r2SCAN+U gives rhombohedral manganese neptunium bromide (MnNpBr6) [R-3] a site moments (Mn) of 4.56 μB and a site moments (Np) of 3.06 μB. DFT (r2SCAN) predicts that trigonal Ba6IrAg intermetallic [P-31c] has a site moments (Ir) of 0.05 μB.